Calculated properties

| Formula | Symmetry | Functional | Result |
|---|---|---|---|
| trigonal Ca₂SeBr₂ | P3̄m1, no. 164 | r²SCAN+rVV10 | unit cell volume 147.7 Å³; number of formula units Z 1 |
| Cs3Mo2I9 | R3m | r²SCAN+rVV10 | unit cell volume (hexagonal axes, Z = 3) 1706 Å³ |
| cubic Ca₆SnPbO₂ | Fm3̄m, no. 225 | GGA-PBE | unit cell volume 920.1 Å³; number of atoms in the cell 40; volume per atom 23.00 Å³ |
| hexagonal tungsten digermanide | P6₂22, no. 180 | BEEF-vdW | unit cell volume 139.6 Å³; number of atoms in the cell 9 |
| rhombohedral SrPt₆Ga₁₂ | R3̄m, no. 166 | r²SCAN | unit cell volume (hexagonal axes) 983.2 Å³; number of formula units Z 3 |
| trigonal SiGe | P3m1, no. 156 | LAK | unit cell volume 132.8 Å³; number of formula units Z 3 |
| Ag3Tc4O16 | P-4 | r²SCAN | unit cell volume (Z = 1) 320.2 Å³ |
| indium arsenide | - | PET-OMat-S (machine-learned potential) | unit cell volume (8 atoms) 237.5 Å³ |
| hexagonal germanium monosulfide | P6₃mc, no. 186 | PET-MAD-S 1.6 (machine-learned potential) | unit cell volume 98.78 Å³; number of formula units Z 2 |
| monoclinic trirubidium hydrogen diselenate | C2/c, no. 15 | r²SCAN+rVV10 | unit cell volume 925.7 Å³; number of atoms in the cell 56 |
| orthorhombic Fe₅Co₆Ga | Immm, no. 71 | r²SCAN | unit cell volume 275.5 Å³; number of atoms in the cell 24 |
| monoclinic MgHgSe₂ | C2/c, no. 15 | LDA | unit cell volume 357.5 Å³; number of formula units Z 4; volume per atom 22.34 Å³ |
| tetragonal cesium tetrabromopalladate(II) | I4/mmm, no. 139 | r²SCAN-L | unit cell volume 587.8 Å³; number of atoms in the cell 14 |
| tetragonal CaPbZr₂O₆ | P4/mmm, no. 123 | SevenNet-l3i5 (machine-learned potential) | unit cell volume (Z = 1) 146.7 Å³ |
| trigonal CoPtNiSi₆ | P3m1, no. 156 | GGA-PBEsol | unit cell volume (9 atoms) 123.6 Å³; volume per atom 13.74 Å³ |
| orthorhombic Fr₄BiAsSb₄ | Fmm2, no. 42 | GGA-PBEsol | unit cell volume 1920 Å³; number of formula units Z 4 |
| cubic Pd₃Ga | Pm3̄m, no. 221 | MACE-MPA-0 (machine-learned potential) | unit cell volume (Z = 1) 61.34 Å³ |
| defect chalcopyrite CdGa2S4 | I-4 | r²SCAN | unit cell volume 319.9 Å³; number of formula units Z 2 |
| tetragonal TeOF₂ | P4₁, no. 76 | r²SCAN | unit cell volume 246.1 Å³; number of formula units Z 4 |
| ZrPd5Si | P4/mmm | r²SCAN | unit cell volume 109.7 Å³; number of atoms in the cell 7 |
| PtSe2 | P-3m1 | r²SCAN+D3 | unit cell volume (Z = 1) 63.06 Å³ |
| monoclinic Y₃Sc₂AlN₆ | P2/m, no. 10 | GGA-PBEsol | unit cell volume 150.6 Å³; number of atoms in the cell 12 |
| monoclinic TiNbMoSi₆ | P2, no. 3 | PET-MAD-S 1.6 (machine-learned potential) | unit cell volume (9 atoms) 124.4 Å³; volume per atom 13.82 Å³ |
| orthorhombic V₃TiC₄ | Cmmm, no. 65 | optB86b-vdW | unit cell volume (Z = 2) 146.9 Å³; volume per atom 9.181 Å³ |